First-principles data

Task: estimate the DFT-r2SCAN result for Ni2Si (Pnma).
Answer: product of λ and the phonons' mean square energy 184 meV² and logarithmic mean energy of the phonons that couple in r2SCAN, with any correction for spin-orbit coupling 18.0 meV